Compound, Space group, System, Theory, Surface energy [J/m²]
ordered In0.8Al0.2As(103) slab, C2, -, DFT-r2SCAN, 0.62
Y3Ti4O12, Pnma, "(100) surface, ending in 2 O over Y and O", r²SCAN+U, 1.22
Sr2CoMoO6(20-1) slab, C2/m, a half-occupied layer of Co termination above O, r²SCAN+U, 1.15
alpha-MoSi2, I4/mmm, (103) surface, DFT-r2SCAN, 2.42
TlGeTe2(130) slab, Pbam, -, r²SCAN+rVV10, 0.27
V6GeP(100) slab, Pm-3, -, DFT-r2SCAN, 2.54
Pt3Pd2(110) slab, I4/mmm, 5.8 Å film, DFT-PBEsol, 2.14
Zr2CS MAX phase, P63/mmc, (10-12) surface, DFT-r2SCAN, 2.04
SrPb2Bi(112) slab, P4/mmm, -, r²SCAN+rVV10, 0.57
Y2N, R-3m, (10-14) surface, r²SCAN+rVV10, 1.18
RbSr2BiO5(001) slab, Immm, -, DFT-r2SCAN, 0.88
KNa3Al4Te6(021) slab, C2/m, -, DFT-r2SCAN, 0.34